Calculated properties

formula, space group, theory, remark, result
GaAlTeS, P3m1, r2SCAN+D3(BJ), -, volume of the conventional unit cell 103.7 Å³; number of formula units Z 1
triclinic BiSb2GaTe6, "P1, #1", rVV10, -, conventional cell volume 343.0 Å³; number of formula units Z 1
tetragonal Ag2UO4, "I4/mmm, #139", DFT-PBEsol, -, unit-cell volume (14 atoms) 210.1 Å³
tetragonal PdAgZn, "I4mm, #107", HSE12s, doubtful: it relaxed to a cell whose proportions differ from the given one's by over 8%, unit cell volume (Z = 2) 93.52 Å³
tetragonal Ga4P2AsSb, "I-4, #82", DFT-HSE06, -, unit cell volume 365.3 Å³; number of formula units Z 2; volume per atom 22.83 Å³
cubic Ta, "Fd-3m, #227", MACE-MPA-0 (machine-learned potential), -, unit cell volume (24 atoms) 453.7 Å³
tetragonal Ba2NbO4, "I4/mmm, #139", BEEF-vdW, -, unit cell volume 231.5 Å³; number of formula units Z 2
monoclinic Ca4PAsI2, "P2/m, #10", HISS+SOC, -, cell volume (8 atoms) 244.4 Å³
tetragonal Fe3CuCo4Mn4Ni4, "I4mm, #107", PET-OMat-S (machine-learned potential), -, unit cell volume 377.2 Å³; number of atoms in the cell 32
orthorhombic Ni5Al3, "Cmmm, #65", SevenNet-0 (machine-learned potential), -, volume of the conventional unit cell (16 atoms) 186.4 Å³; volume per atom 11.65 Å³
rhombohedral Cd3Mg2STe4, "R3m, #160", DFT-HSE06, -, "volume of the conventional unit cell (hexagonal axes, 30 atoms) 975.1 Å³"
trigonal Ti2Se3, "P-31c, #163", DFT-r2SCAN, -, volume of the conventional unit cell (Z = 4) 410.6 Å³
rhombohedral Ni2FeSbO6, "R3, #146", DFT-r2SCAN, -, unit-cell volume (hexagonal axes) 311.7 Å³; number of formula units Z 3; volume per atom 10.39 Å³
perovskite LaRhO3, -, vdW-DF3-opt2, -, unit cell volume 250.0 Å³; number of formula units Z 4
orthorhombic Ti2V2CN, "Imm2, #44", r2SCAN+SOC, -, unit cell volume (12 atoms) 143.9 Å³
tetragonal VCuSi, "P4/nmm, #129", DFT (LDA), -, cell volume (Z = 2) 72.30 Å³